Simulation summary

Ga2Se2S in Cc by r²SCAN -> Fröhlich polaron constant α of conduction electrons 0.653, polaron binding energy E_pol (electron) 18 meV, polaron-renormalized electron effective mass 0.25 mₑ, Frohlich coupling strength for holes 1.57, h⁺ polaron binding energy 44 meV, m_pol (holes) 1.7 mₑ
K3GeSe3 in C2/m by r2SCAN+rVV10 -> bulk modulus 22 GPa
Fe2ZnF6 in P42/mnm by r2SCAN+U -> effective mass of electrons in the (001) plane 0.52 mₑ, electron effective mass along c 0.47 mₑ
C15H12F2O2 in P-1 by r2SCAN+rVV10 -> F 2p orbital occupancy per atom 5.3, centroid of the occupied F 2p PDOS (E_VBM = 0) -5.80 eV